Al4P2AsSb in Amm2, -1.5% biaxial strain in the (001) plane; rSCAN; computed smallest direct gap 0.890 eV
Zn₁₁Mn₆Fe₆O₃₂ in R32, no. 155; r2SCAN+U; net moment 0.00 μB per atom